Simulation summary

NbMn2Rh3 [Cmmm] | r2SCAN meta-GGA | energy above the convex hull: 0.0 meV/atom | crystal binding energy relative to isolated atoms: 5.38 eV per atom | electronic density of states at the Fermi level N(E$_F$): 0.46 per eV per atom | γ$_{band}$: 6.48 mJ/(mol K²) | crystallographic density D$_x$: 9.54 g/cm³
SrRh$_3$Ga$_2$ [P6/mmm] | r2SCAN meta-GGA | energy above the convex hull: 0.0 meV/atom | crystal binding energy relative to isolated atoms: 4.67 eV per atom | electronic density of states at the Fermi level N(E$_F$): 0.44 per eV per atom | γ$_{band}$: 6.18 mJ/(mol K²) | crystallographic density D$_x$: 8.40 g/cm³
tetragonal SrCuO$_2$ | r2SCAN meta-GGA | energy above the convex hull: 9 meV/atom | crystal binding energy relative to isolated atoms: 4.77 eV per atom | electronic density of states at the Fermi level N(E$_F$): 0.05 per eV per atom | γ$_{band}$: 0.48 mJ/(mol K²) | crystallographic density D$_x$: 5.78 g/cm³ [measured: SrCuO2 (Cmcm): density = 5.32 g/cm³ (single crystal, X-ray density)]
Ti$_3$Nb$_3$Ge$_2$Si [P-62m] | r2SCAN meta-GGA | energy above the convex hull: 6 meV/atom | crystal binding energy relative to isolated atoms: 5.75 eV per atom | electronic density of states at the Fermi level N(E$_F$): 0.53 per eV per atom | γ$_{band}$: 11.34 mJ/(mol K²) | crystallographic density D$_x$: 6.77 g/cm³